DFT results

Crystal & Symmetry & Case & Theory & Remark & Result \\
\hline
Zn6SeTe5 & P-4m2 & - & r2SCAN & - & lowest zone-centre optic mode frequency (negative when imaginary) 39.37 cm^-1 \\
trigonal Ga2Al2P3Sb & P3m1, no. 156 & - & HSE06 & - & lowest zone-centre optic mode frequency (negative when imaginary) 49.67 cm^-1 \\
L12 TiPd3 & Pm-3m, no. 221 & (111)-plane biaxial strain: +0.75% & HSE06 & - & lowest zone-centre optic mode frequency (negative when imaginary) 116.6 cm^-1 \\
VAu & P4/mmm & - & PBEsol & - & lowest zone-centre optic mode frequency (negative when imaginary) 160.2 cm^-1 \\
wurtzite CdO & P63mc & +1.5% biaxial strain in the (10-10) plane & vdW-DF3-opt2 & - & lowest zone-centre optic mode frequency (negative when imaginary) 50.07 cm^-1 \\
ScLaPt2Al2 & P-3m1 & at 8 GPa & PBEsol & - & lowest zone-centre optic mode frequency (negative when imaginary) 83.18 cm^-1 \\
trigonal Ba2Au & P-3m1, no. 164 & +1.5% [11-20]/[0001] shear strain & PBEsol & - & lowest zone-centre optic mode frequency (negative when imaginary) 61.33 cm^-1 \\
InGa2B2As5 & R3m & at 6 GPa & PET-OMat-S (machine-learned potential) & - & lowest zone-centre optic mode frequency (negative when imaginary) 26.47 cm^-1 \\
tetragonal FeS & P4/nmm, no. 129 & +2% uniaxial deformation along [100], cell otherwise fixed & rVV10 & - & lowest zone-centre optic mode frequency (negative when imaginary) 237.5 cm^-1 \\
Ni2Bi & Fd-3m & - & PBEsol & - & lowest zone-centre optic mode frequency (negative when imaginary) -42.33 cm^-1 \\
tetragonal Pb2SeTe & P4/nmm, no. 129 & (001) biaxial strain, ε∥ = +2.4%, ε⊥ = 0 & r2SCAN & - & lowest zone-centre optic mode frequency (negative when imaginary) -63.00 cm^-1 \\
Mo4S5Se3 & P3m1 & - & r²SCAN+D3(BJ) & - & lowest zone-centre optic mode frequency (negative when imaginary) 19.89 cm^-1 \\
cubic LiLuNiSn & F-43m, no. 216 & (001)-plane biaxial strain: +2% & SevenNet-l3i5 (machine-learned potential) & - & lowest zone-centre optic mode frequency (negative when imaginary) 108.7 cm^-1 \\
rhombohedral MoV2C2 & R-3m, no. 166 & constrained to the ZrV2C2 lattice & PBEsol & - & lowest zone-centre optic mode frequency (negative when imaginary) 151.5 cm^-1 \\
trigonal Ba3O2Te & P-3m1, no. 164 & - & PBEsol & doubtful: two programs disagree under PBEsol & lowest zone-centre optic mode frequency (negative when imaginary) 18.57 cm^-1 \\
orthorhombic Cd2Zn2S3Se & Amm2, no. 38 & - & Stillinger-Weber (force field) & - & lowest zone-centre optic mode frequency (negative when imaginary) 80.96 cm^-1 \\
delta′-NbN & P63/mmc & -0.75% uniaxial strain along [1-100] & HSE06 & - & lowest zone-centre optic mode frequency (negative when imaginary) 180.8 cm^-1 \\
chalcopyrite CuBSe2 & I-42d & - & r2SCAN & - & lowest zone-centre optic mode frequency (negative when imaginary) 78.01 cm^-1; mean high-frequency relative permittivity 8.840; long-wavelength index of refraction (isotropic average) 2.973 \\
NiTe & R3m & - & MACE-MPA-0 (machine-learned potential) & - & lowest zone-centre optic mode frequency (negative when imaginary) 84.58 cm^-1 \\
vacancy-ordered double perovskite Cs2ZrBr6 & - & - & PBEsol+D3(BJ)-ATM & - & lowest zone-centre optic mode frequency (negative when imaginary) 36.54 cm^-1; mean high-frequency relative permittivity 3.986; long-wavelength index of refraction (isotropic average) 1.996; refractive index difference ne − no 0.000 \\
rhombohedral WS2 & - & +6.75% [11-20]/[0001] shear strain & GFN1-xTB (tight binding) & doubtful: it relaxed to a cell whose proportions differ from the given one's by over 8% & lowest zone-centre optic mode frequency (negative when imaginary) 308.6 cm^-1 \\
hexagonal NaBrF2 & P63/mmc, no. 194 & - & BEEF-vdW & - & lowest zone-centre optic mode frequency (negative when imaginary) -54.09 cm^-1 \\
BaZrN2 & R-3m & - & PET-OMAD-S (machine-learned potential) & - & lowest zone-centre optic mode frequency (negative when imaginary) 78.96 cm^-1 \\
rhombohedral TaPt & R-3m, no. 166 & - & PET-OMat-S (machine-learned potential) & - & lowest zone-centre optic mode frequency (negative when imaginary) 75.24 cm^-1 \\
hexagonal ScRh3B2 & P6/mmm, no. 191 & +1.5% [0001]/[1-100] shear strain & PET-OMAD-S (machine-learned potential) & - & lowest zone-centre optic mode frequency (negative when imaginary) 37.29 cm^-1 \\
hexagonal YNi3Cu2 & P6/mmm, no. 191 & (0001)-plane biaxial strain: -0.75% & PBEsol & - & lowest zone-centre optic mode frequency (negative when imaginary) 63.31 cm^-1 \\
monoclinic ZrSnSe4 & C2/m, no. 12 & - & r²SCAN+rVV10 & doubtful & lowest zone-centre optic mode frequency (negative when imaginary) 34.56 cm^-1 \\
trigonal BaCaAu2Ag2 & P-3m1, no. 164 & external pressure of 2 GPa & r2SCAN & - & lowest zone-centre optic mode frequency (negative when imaginary) 49.24 cm^-1 \\
tetragonal NbNi4Al5 & P4/mmm, no. 123 & - & BEEF-vdW & - & lowest zone-centre optic mode frequency (negative when imaginary) 90.00 cm^-1 \\
rhombohedral Hg4Be3Se2Te5 & R3m, no. 160 & - & PET-OMat-S (machine-learned potential) & - & lowest zone-centre optic mode frequency (negative when imaginary) 16.92 cm^-1 \\
Rb6OTe2 & P-3m1 & - & PBEsol & - & lowest zone-centre optic mode frequency (negative when imaginary) 22.59 cm^-1; mean high-frequency relative permittivity 4.227; long-wavelength index of refraction (isotropic average) 2.056 \\
tetragonal MgHgZn2Se4 & I-42m, no. 121 & - & PET-OMat-S+D3(BJ) (machine-learned potential) & - & lowest zone-centre optic mode frequency (negative when imaginary) 38.85 cm^-1; mean κ_lat (T = 300 K) 2.530 W/m-K; phonon thermal conductivity κph in the plane normal to c at 300 K 2.801 W/m-K; lattice thermal conductivity κL along c at 300 K 1.989 W/m-K; mean phonon thermal conductivity κph at 300 K, excluding phonon-isotope scattering 2.568 W/m-K \\